{"compound": "nickel aluminum fluoride NiAlF₅", "space_group": "Immm", "method": "r2SCAN+U", "principal component of the electric field gradient at the nickel site [×10²¹ V/m²]": -8.94, "asymmetry parameter η of the Ni EFG tensor": 0.04, "modulus of the nickel nuclear quadrupole coupling e²Qq/h [MHz]": 35.0, "max. NQR freq. (Ni) [MHz]": 17.5, "principal component of the electric field gradient at the aluminum site [×10²¹ V/m²]": -0.54, "asymmetry parameter η of the Al EFG tensor": 0.95}
{"compound": "Sc₂Rh₂In₃ intermetallic", "space_group": "C2/m", "method": "r²SCAN", "principal component of the electric field gradient at the scandium site [×10²¹ V/m²]": -2.84, "asymmetry parameter η of the Sc EFG tensor": 0.46, "modulus of the scandium nuclear quadrupole coupling e²Qq/h [MHz]": 15.1, "max. NQR freq. (Sc) [MHz]": 3.17, "principal component of the electric field gradient at the rhodium site [×10²¹ V/m²]": 6.42, "asymmetry parameter η of the Rh EFG tensor": 0.32}
{"compound": "Hf₆MnFe₅ intermetallic", "space_group": "Immm", "method": "r²SCAN", "principal component of the electric field gradient at the manganese site [×10²¹ V/m²]": -0.51, "asymmetry parameter η of the Mn EFG tensor": 0.19, "modulus of the manganese nuclear quadrupole coupling e²Qq/h [MHz]": 4.05, "max. NQR freq. (Mn) [MHz]": 1.21}
{"compound": "Al1 Cl3 O2 S1", "space_group": "P1̄", "method": "r2SCAN+rVV10", "principal component of the electric field gradient at the aluminum site [×10²¹ V/m²]": 2.00, "asymmetry parameter η of the Al EFG tensor": 0.91, "modulus of the aluminum nuclear quadrupole coupling e²Qq/h [MHz]": 7.09, "max. NQR freq. (Al) [MHz]": 1.90, "principal component of the electric field gradient at the sulfur site [×10²¹ V/m²]": -21.0, "asymmetry parameter η of the S EFG tensor": 0.03}
{"compound": "dysprosium nickel antimonide Dy₅Ni₂Sb", "space_group": "I4/mcm", "method": "r²SCAN", "principal component of the electric field gradient at the nickel site [×10²¹ V/m²]": -3.34, "asymmetry parameter η of the Ni EFG tensor": 0.73, "modulus of the nickel nuclear quadrupole coupling e²Qq/h [MHz]": 13.1, "max. NQR freq. (Ni) [MHz]": 7.09, "principal component of the electric field gradient at the antimony site [×10²¹ V/m²]": 0.30, "asymmetry parameter η of the Sb EFG tensor": 0.00}
{"compound": "PuRhPdAu", "space_group": "Pmmm", "method": "r²SCAN", "principal component of the electric field gradient at the rhodium site [×10²¹ V/m²]": -8.80, "principal component of the electric field gradient at the palladium site [×10²¹ V/m²]": -9.63, "modulus of the palladium nuclear quadrupole coupling e²Qq/h [MHz]": 154, "max. NQR freq. (Pd) [MHz]": 46.0}
{"compound": "ScZr5Ru4", "space_group": "P4/mmm", "method": "r²SCAN", "principal component of the electric field gradient at the scandium site [×10²¹ V/m²]": 1.56, "asymmetry parameter η of the Sc EFG tensor": 0.00, "modulus of the scandium nuclear quadrupole coupling e²Qq/h [MHz]": 8.27, "max. NQR freq. (Sc) [MHz]": 1.77}
{"compound": "CuInHfS4", "space_group": "Imma", "method": "r²SCAN", "principal component of the electric field gradient at the copper site [×10²¹ V/m²]": -1.66, "asymmetry parameter η of the Cu EFG tensor": 0.80, "modulus of the copper nuclear quadrupole coupling e²Qq/h [MHz]": 8.86, "max. NQR freq. (Cu) [MHz]": 4.88, "principal component of the electric field gradient at the indium site [×10²¹ V/m²]": 7.81, "asymmetry parameter η of the In EFG tensor": 0.08}